Calculated properties

| Compound | Symmetry | System | Functional | Remark | Result |
|---|---|---|---|---|---|
| SnZnCuRu | F-43m | - | GGA-PBEsol | doubtful: differences from other cells or methods may come from unequal k-meshes, smearings or other settings | lowest zone-centre optic mode frequency (negative when imaginary) 118.7 cm^-1 |
| Sn11Hg4Au4Co10Nb11 | Amm2 | - | r2SCAN+rVV10 | - | mass density 10.47 g/cm^3; energy relative to competing phases 58 meV per atom; cohesive energy 4.72 eV atom⁻¹; total DOS at the Fermi energy 0.18 per eV per atom |
| SnCdAg2S4 | Pc | silver vacancy (V_Ag), site 2a at 0.26 0.33 0.75 | HSE | further charges may be stable | acceptor ionization energy (1−/0) 0.10 eV; E_c − ε(1−/0) 1.48 eV |
| TlBr2 | I41/a | - | r2SCAN+rVV10 | - | calculated lowest direct bandgap including spin-orbit interaction 1.86 eV |
| LaPI | C2/m | - | r2SCAN+rVV10 | - | 5d-projected electron count per La site in the occupied bands 1.8; 4f-projected electron count per La site in the occupied bands 0.2; La 4f-band center vs. VBM (occupied states) -1.56 eV; 3p-projected electron count per P site in the occupied bands 3.7; P 3p-band center vs. VBM (occupied states) -2.40 eV; 5p-projected electron count per I site in the occupied bands 5.3 |
| NiYBaO4 | I4mm | - | r2SCAN+U | - | electronic density of states at the Fermi level N(E_F) 0.15 per eV per atom |
| Zn2MgLaSi2 | P-3m1 | - | r²SCAN | - | La 5d projected DOS at the Fermi level (states/eV per La atom) 0.57; La 4f projected DOS at the Fermi level (states/eV per La atom) 0.10; Zn 3d projected DOS at the Fermi level (states/eV per Zn atom) 0.012; Si 3p projected DOS at the Fermi level (states/eV per Si atom) 0.21 |
| InAsTe3 | P21/c | - | HSE | - | calculated energy band gap 1.28 eV |
| TiTaWRh | F-43m | - | GGA-PBEsol | doubtful | N(E) within ~0.2 eV of E_F 0.360 states/eV per atom |
| KAg2CuCl6 | P1 | - | r2SCAN+U+rVV10 | - | spin polarization of the current 0.0 % |
| AgLiRuSc3 | I4/mmm | - | DFT-LDA | - | N(E) within ~0.4 eV of E_F 0.829 states/eV per atom |
| CuRhTe4 | P2/m | -1.6% uniaxial strain along [100] | GGA-PBEsol | - | atomic volume 23.5 Å³/atom |